Computed values

| crystal | space group | system | method | κ-weighted median phonon group velocity for transport along the least conductive direction [km/s] | κ-weighted median phonon lifetime for transport along the least conductive direction [ps] |
|---|---|---|---|---|---|
| MgIn$_{2}$Se$_{4}$ (magnesium indium selenide) | R$\bar{3}$m, No. 166 | at 300 K | r2SCAN+rVV10 | 1.3 | 78 |